Calculated properties

PET-OMat-S (machine-learned potential) run on NbCr₃Ta₂C₆ (space group Pmmm, No. 47) finished: cell volume = 123.6 Å³, number of atoms in the cell = 12, volume per atom = 10.30 Å³
LDA run on Sr₂Ge (space group Fm3̄m, No. 225) finished: cell volume (12 atoms) = 417.4 Å³, volume per atom = 34.78 Å³
r2SCAN run on Mn5NiSi6 (space group P21) finished: cell volume (24 atoms) = 278.2 Å³
vdW-DF run on CsCl-type ZnY finished: cell volume = 47.49 Å³, number of atoms in the cell = 2, volume per atom = 23.75 Å³
MACE-MPA-0 (machine-learned potential) run on ordered Ga₀.₅Al₀.₅P (space group Cm, No. 8) finished: cell volume (24 atoms) = 502.3 Å³
PBE run on LaLuSeS2 (space group Pnma) finished: cell volume = 495.6 Å³, number of atoms in the cell = 20, volume per atom = 24.78 Å³
r²SCAN+rVV10 run on Cr₂As (space group P4/nmm, No. 129) finished: cell volume = 91.86 Å³, number of atoms in the cell = 6
PBEsol+D3(BJ) run on Li6O2ClBr (space group P4/mmm) finished: cell volume = 113.9 Å³, number of formula units Z = 1
r²SCAN+rVV10 run on Zr₄N₅ (space group C2/m, No. 12) finished: cell volume = 236.5 Å³, number of formula units Z = 2
PBEsol run on cubic CdF₂ finished: cell volume = 156.0 Å³, number of formula units Z = 4
PBEsol run on V3GaC (space group Cmcm) finished: cell volume = 236.5 Å³, number of atoms in the cell = 20
PBEsol run on Cd₂SeTe (space group P4̄m2, No. 115) finished: cell volume = 124.8 Å³, number of formula units Z = 1
r2SCAN run on Sr4In3Ga (space group Pmm2) finished: cell volume (8 atoms) = 274.3 Å³
PBEsol run on Y2CoSn8 (space group P4/mmm) finished: cell volume = 271.8 Å³, number of formula units Z = 1
r2SCAN run on TlSbF6 (space group R-3) finished: cell volume (hexagonal axes, Z = 3) = 380.6 Å³
LDA run on TiFe (space group Pm-3m) finished: cell volume (Z = 1) = 24.02 Å³, volume per atom = 12.01 Å³
r2SCAN run on CuBiSrS₂Se (space group Cmcm, No. 63) finished: cell volume (24 atoms) = 577.7 Å³
TPSS run on Fe4Si3Ge (space group Im-3m) finished: cell volume (16 atoms) = 170.1 Å³, volume per atom = 10.63 Å³
r2SCAN run on Co₆Fe₄Mn₅Si₅ (space group I4̄, No. 82) finished: cell volume (Z = 2) = 431.2 Å³
PET-OMat-S (machine-learned potential) run on La3MnAl2O9 (space group P4/mmm) finished: cell volume = 171.7 Å³, number of atoms in the cell = 15, volume per atom = 11.44 Å³
PBEsol run on Li3Au (space group Fm-3m) (remark: doubtful) finished: cell volume (Z = 4) = 239.6 Å³
PBEsol run on ZnMoNb₂ (space group P4/mmm, No. 123) finished: cell volume (4 atoms) = 64.07 Å³
r2SCAN run on ZnCuZrMg (space group F4̄3m, No. 216) finished: cell volume = 266.4 Å³, number of formula units Z = 4
PET-OMAD-S (machine-learned potential) run on Ir7Pb (space group Fm-3m) finished: cell volume (Z = 4) = 477.8 Å³